Computed values

With r2SCAN+U, we obtain for Ba3FeTa2O9 (space group C2/m) an energy above hull of 0.0 meV/atom, a density of 7.77 g/cm³ and a formation energy with spin-orbit coupling of -3.180 eV/atom.